{"formula": "B2 Ni6 P1", "sg": "Immm, #71", "xc": "r²SCAN", "hyperbolic bandwidth [eV]": 0.00, "interband ε_2 averaged over 800–2500 nm": 48}
{"formula": "Cs2RbTlF4", "sg": "P2/m", "xc": "PBEsol+D3(BJ)", "formation energy from the elements [eV atom⁻¹]": -2.45}